First-principles data

r²SCAN run on NdIr3B2 (P6/mmm) (remark: other calculations of this phase find no net moment) finished: total magnetic moment = 3.36 μB per formula unit
r2SCAN+rVV10 run on HgAs2 (P-3m1) finished: total magnetic moment = 0.00 μB per formula unit
r²SCAN run on Co8Sn (I4/mmm) finished: total magnetic moment = 14.19 μB per formula unit
r²SCAN run on cubic BAs (F-43m) finished: total magnetic moment = 0.00 μB per formula unit
r2SCAN+U+rVV10 run on MnRe2O8 (C2/m) finished: total magnetic moment = 0.00 μB per formula unit
HSE06 run on scheelite-type BaMoO4 finished: total magnetic moment = 0.00 μB per formula unit
r²SCAN run on PrOS (Cmce) (remark: 4f moments left out) finished: total magnetic moment = 0.00 μB per formula unit
r²SCAN run on NaLiCdO2 (C2/m) finished: total magnetic moment = 0.00 μB per formula unit